First-principles data

r²SCAN+SOC run on InAl2NAs2 (space group Cm, monoclinic) finished: unit cell volume (12 atoms) = 232.0 Å³
DFT (r2SCAN) run on CuCrZrSe4 (space group Imma, orthorhombic) finished: unit cell volume = 613.2 Å³, number of atoms in the cell = 28
DFT (LDA) run on CaZn5 (space group P6/mmm, hexagonal) finished: volume of the unit cell (Z = 1) = 95.23 Å³, volume per atom = 15.87 Å³
r²SCAN+U run on NiSbAsO6 (space group P-31c, trigonal) finished: unit cell volume = 190.3 Å³, number of formula units Z = 2
DFT-PBEsol run on Pd3Ni (space group I4/mmm, tetragonal) finished: volume of the conventional unit cell (8 atoms) = 109.3 Å³
hybrid DFT (HSE06) run on Ag2CuSbSe4 (space group I-42m, tetragonal) finished: volume of the unit cell = 418.5 Å³, number of formula units Z = 2, volume per atom = 26.16 Å³
HSEsol run on YCu2ScTe4 (space group P2/m, monoclinic) finished: volume of the conventional unit cell = 212.6 Å³, number of atoms in the cell = 8
DFT (r2SCAN) run on Hf4CN3 (space group R-3m, rhombohedral) finished: unit-cell volume (hexagonal axes, Z = 3) = 283.9 Å³, volume per atom = 11.83 Å³
PBE+U run on RbVGe3O8 (space group Cm, monoclinic) finished: volume of the unit cell (26 atoms) = 301.6 Å³, volume per atom = 11.60 Å³
DFT-PBEsol run on Cd2AsI (space group I-42d) finished: volume of the unit cell = 526.4 Å³, number of formula units Z = 4
MS2 run on Se (space group C2/m) finished: unit cell volume (6 atoms) = 134.8 Å³
DFT (r2SCAN) run on Mo6Ir (space group R-3, rhombohedral) finished: volume of the conventional unit cell (hexagonal axes) = 323.8 Å³, number of formula units Z = 3
DFT (r2SCAN) run on TaNb4 (space group R-3m, rhombohedral) finished: unit cell volume (hexagonal axes) = 270.4 Å³, number of formula units Z = 3, volume per atom = 18.03 Å³
DFT (r2SCAN) run on CsRaBiTeO6 (space group P4/nmm, tetragonal) finished: volume of the unit cell (Z = 2) = 324.8 Å³
DFT (r2SCAN) run on WSi2P4 (space group R3m, rhombohedral) finished: unit cell volume (hexagonal axes, Z = 3) = 402.1 Å³, volume per atom = 19.15 Å³
DFT (r2SCAN) run on TiZrC2 (space group P4/mmm) finished: volume of the unit cell = 46.86 Å³, number of formula units Z = 1
DFT (r2SCAN) run on Hf2GeN4 (space group I-42d, tetragonal) finished: volume of the conventional unit cell (Z = 4) = 356.7 Å³, volume per atom = 12.74 Å³
DFT-PBE run on MnCoPd2 (space group Pmmm, orthorhombic) finished: volume of the conventional unit cell = 56.33 Å³, number of formula units Z = 1
N12 run on MgHg2Se2Te (space group Imm2) finished: cell volume (Z = 2) = 363.7 Å³
DFT-PBEsol run on Co3NiSi8 (space group C2/m, monoclinic) finished: unit-cell volume = 301.4 Å³, number of atoms in the cell = 24
DFT-PBEsol run on Zn8S3SeTe4 (space group P3m1, trigonal) finished: conventional cell volume (16 atoms) = 381.7 Å³, volume per atom = 23.86 Å³
DFT-PBEsol run on CaMg2P2 (space group P-3m1, trigonal) finished: unit cell volume = 105.5 Å³, number of formula units Z = 1
DFT-PBEsol run on Sn5C4Ge (space group Imm2, orthorhombic) finished: unit cell volume (20 atoms) = 358.2 Å³
DFT-PBEsol run on Mo2ZnO4 (space group Fd-3m) finished: unit cell volume (Z = 8) = 609.1 Å³
r²SCAN+rVV10 run on Ni4MnS4 (space group P-42m, tetragonal) finished: volume of the unit cell = 142.7 Å³, number of atoms in the cell = 9
DFT-PBEsol run on Ba2HfS2Se2 (space group I4/mmm) finished: unit cell volume (14 atoms) = 389.7 Å³
DFT-PBEsol run on As2Sb2SeSTe4 (space group Imm2, orthorhombic) finished: cell volume V = 524.4 Å³, number of atoms in the cell = 20, volume per atom = 26.22 Å³
MACE-MPA-0 (machine-learned potential) run on TaMn4Ru (space group F-43m, cubic) finished: cell volume (Z = 4) = 298.4 Å³, volume per atom = 12.43 Å³
DFT-PBE run on cubic zirconium nitride (remark: doubtful) finished: volume of the conventional unit cell = 97.40 Å³, number of formula units Z = 4
DFT-PBE run on gamma-titanium aluminide finished: cell volume V = 32.46 Å³, number of atoms in the cell = 2
DFT (r2SCAN) run on BaLaCu10 (space group Pmmm, orthorhombic) finished: unit-cell volume (12 atoms) = 193.2 Å³
r²SCAN+rVV10 run on cobalt hydroxide (Co(OH)2) (space group Cmc2_1, orthorhombic) finished: unit cell volume (Z = 4) = 154.2 Å³